| compound | space group | system | method | remark | result |
|---|---|---|---|---|---|
| NbB3 | No. 15 | - | PBEsol | - | rms Fermi velocity 0.58 ×10⁶ m/s; logarithmic moment ω_ln of the Eliashberg function 39 meV; root-mean-square phonon energy ħω_2 weighted by electron–phonon coupling 52 meV; λ⟨ω²⟩ 1100 meV²; phonon energy at 50% of the integrated e-ph coupling strength λ 29 meV; phonon cutoff energy 120 meV |
| Ga3Al2P4As | No. 160 | - | r2SCAN | - | lowest q = 0 optical phonon frequency ν_opt (minus sign if imaginary) 59.17 1/cm; mean phonon thermal conductivity κ_ph at a temperature of 300 K 47.84 W/mK; lattice thermal conductivity κ_⊥ (normal to c) at 300 K 55.24 W/mK; lattice thermal conductivity κ_L along c at 300 K 33.04 W/mK; directionally averaged lattice thermal conductivity at 300 K without isotope scattering 49.22 W/mK |
| Pt2Mo-type VNi2 | - | [001] axis strained uniaxially by +2% | r2SCAN | - | calculated band-gap energy 0.00 eV |
| Rb5GaBr6 | No. 12 | - | r2SCAN+rVV10 | - | effective mass of electrons 1.20 mₑ |
| RhPt3 | No. 139 | (111) surface | r2SCAN | - | workfunction 5.26 eV |
| Ba2TeSe2 | I4/mmm | holes | HSE06 + spin-orbit coupling | - | 300 K Seebeck coefficient when doped to 1e+18 carriers per cubic centimeter 511 μV/K; 300 K Seebeck coefficient when doped to 1e+19 carriers per cubic centimeter 322 μV/K; 300 K Seebeck coefficient when doped to 1e+20 carriers per cubic centimeter 191 μV/K; 300 K Seebeck coefficient when doped to 1e+21 carriers per cubic centimeter 70 μV/K |
| BaPo | Fm-3m | temperature: 300 | r2SCAN | - | largest principal value of the r2SCAN BTE lattice thermal conductivity tensor at 300 K 5.58 W/mK; isotopically pure average lattice thermal conductivity at 300 K (r2SCAN, BTE) 5.59 W/mK; Γ_4ph/Γ_total of heat-carrying phonons at 300 K (r2SCAN, BTE) 19.0 %; phonon mean free path at which the normalized cumulative κ_L reaches 0.5 (BTE with r2SCAN, T = 300 K) 31.0 nm; a-axis lattice thermal conductivity at 300 K (r2SCAN, phonon BTE) 5.58 W/mK; BTE-calculated b-direction phonon thermal conductivity κ_ph at 300 K in r2SCAN 5.58 W/mK |
| germanium-tellurium-selenium-sulfur glass (40 at.% Ge, 12 at.% Te, 19 at.% Se and 29 at.% S) | - | - | r2SCAN+rVV10 | a learned potential made the glass | density 4.073 g/cc; Young modulus 23.433 GPa; average number of nearest neighbors per atom 2.780; average bond length d_avg 2.397 angstrom; formation energy E_f -0.164 eV atom⁻¹ |
| stannite Cu2ZnGeTe4 | - | - | r2SCAN | without LO-TO splitting | top zone-centre optical mode 223 1/cm |
| Ca2Pt3Zn | No. 166 | - | PBEsol | - | E_form -0.89 eV atom⁻¹ |
| Ca2ZnAsN | P21/m | at 300 K | r2SCAN | - | frequency at 50% cumulative lattice thermal conductivity 50 1/cm; frequency at 90% cumulative lattice thermal conductivity 151 1/cm |
| BaCa5Zn4 | No. 123 | - | r2SCAN | - | V/N 29.3 Å³ per atom |
| calcium heptafluorotantalate | No. 11 | - | r2SCAN | - | static dielectric constant 10.1 |
| In4P6N12S | Cm | electrons | r2SCAN + spin-orbit coupling | The undoped crystal's own electrons and holes change the coefficient by 10 μV/K or more up to 10¹⁹ per cm³ at 900 K, and the second set's often at heavier doping and lower temperature too. Those values hang on the gap, and on giving electrons and holes the same relaxation time. r2SCAN usually makes a gap too narrow. HSE06 gives these bands a gap of 1.52 eV | 300 K Seebeck coefficient when doped to 1e+18 carriers per cubic centimeter -540 μV/K; 300 K Seebeck coefficient when doped to 1e+19 carriers per cubic centimeter -344 μV/K; 300 K Seebeck coefficient when doped to 1e+20 carriers per cubic centimeter -169 μV/K; 300 K Seebeck coefficient when doped to 1e+21 carriers per cubic centimeter -72 μV/K |
| TiSiO4 | Pnc2 | - | r2SCAN | - | a-axis length 4.716 angstrom; cell parameter along the b axis 4.366 angstrom; lattice constant c 5.169 angstrom; density 4.367 g/cc; ⟨d_NN⟩ 1.774 angstrom |
| Ca2MgZn16 | R3m | - | r2SCAN | - | calculated band-gap energy 0.00 eV |
| SrIr2GaGe | P4/nmm | - | r2SCAN | - | germanium 4s occupation number per atom 1.5; occupied Ge 4s band centre relative to E_F -9.60 eV; germanium 4p occupation number per atom 3.0; occupied Ge 4p band centre relative to E_F -4.05 eV |
| BaIn3Bi4 | No. 12 | - | r2SCAN+rVV10 | - | E_form -0.23 eV atom⁻¹ |
| Mg2Rh | I4/mmm | - | r2SCAN | without LO-TO splitting | top zone-centre optical mode 336 1/cm |
| AlPSe | P21/m | - | r2SCAN+rVV10 | - | effective mass of electrons 0.32 mₑ |
| Tl3GeF7 | No. 8 | - | r2SCAN+rVV10 shifted to the HSE06 gap | - | long-wavelength refractive index 1.77; optical dielectric constant 3.14; RI at 589 nm 1.81; static electronic birefringence 0.073; birefringence Δn at 589 nm 0.087; Abbe number V_d 26 |
| TaZn3 | No. 187 | - | PBEsol | - | density of states within about 0.4 eV of the Fermi energy 0.507 states/eV per atom |
| Mn6FeSnN2 | No. 123 | - | r2SCAN | - | density of states at the Fermi level 0.35 per eV per atom |
| AgNb3O8 | No. 72 | H interstitial | HSE06 | further charges may be stable | ε(0/1+) − E_v 2.68 eV; E_c − ε(0/1+) 0.36 eV |